DFT results

Within PBE, ordered Si0.5Sn0.5 (P63/mmc) is found to have a cell volume of 92.14 Å³, a number of atoms in the cell of 4 and a volume per atom of 23.03 Å³. TiV2C3 (P63/mmc) was studied in r2SCAN, where its cell volume V equals 112.8 Å³, its number of formula units Z equals 2 and its volume per atom equals 9.400 Å³. Si2O3(OH)2 (Ccc2) was studied in r2SCAN, where its unit-cell volume equals 502.2 Å³ and its number of atoms in the cell equals 36. Within r2SCAN, LiTaO2 (P63/mmc) is found to have a conventional cell volume (Z = 2) of 75.84 Å³.